{"formula": "orthorhombic Ti2GaGe3", "sg": "Amm2", "xc": "DFT (r2SCAN)", "density [g/cm³]": 6.69, "energy above competing phases [meV/atom]": 4, "cohesive energy [eV/atom]": 4.43, "states at Fermi level [per eV per atom]": 0.31}
{"formula": "orthorhombic Mg2Cd3Se5", "sg": "Cmc2_1", "xc": "r2SCAN+rVV10", "density [g/cm³]": 4.73, "energy above competing phases [meV/atom]": 9, "cohesive energy [eV/atom]": 3.13}
{"formula": "tetragonal Na6PbO5", "sg": "I4mm", "xc": "DFT (r2SCAN)", "strongest Raman line [cm-1]": 554, "strongest Raman line percent of area": 42, "strongest Raman line efficiency [×10⁻⁹ per cm per sr]": 200, "total Raman efficiency [×10⁻⁹ per cm per sr]": 480, "mean electronic permittivity": 3.31}
{"formula": "tetragonal AgGa2AsSe2", "sg": "I-4m2", "xc": "r2SCAN+rVV10 and r2SCAN", "strongest infrared line [cm-1]": 219, "strongest infrared line's intensity [km/mol]": 411, "total infrared intensity [km/mol]": 986, "highest polar longitudinal frequency [cm-1]": 288}